DFT results

compound	case	method	remark	result
non-crystalline HfSiO4	antimony atom occupying a silicon site (Sb_Si)	HSE	this method failed its lab check; a learned potential made the glass	σ of ε(+1/0) − E_VBM over sites 0.47 eV; σ of ε(0/-1) − E_VBM over sites 0.69 eV; σ of ε(+1/-1) − E_VBM over sites 0.53 eV
amorphous SrTiO3	H on O's site	HSE	this method failed its lab check; a learned potential made the glass; the carrier often lies away from the defect	σ of ε(0/-1) − E_VBM over sites 0.22 eV; σ of ε(+1/-1) − E_VBM over sites 0.11 eV
non-crystalline La2O3	carbon interstitial defect (C_i)	HSE	this method failed its lab check; a learned potential made the glass	σ of ε(+4/+3) − E_VBM over sites 0.17 eV; σ of ε(+3/+2) − E_VBM over sites 0.60 eV; σ of ε(+2/+1) − E_VBM over sites 0.01 eV; σ of ε(-2/-3) − E_VBM over sites 0.41 eV; σ of ε(-3/-4) − E_VBM over sites 0.13 eV; σ of ε(+4/+2) − E_VBM over sites 0.31 eV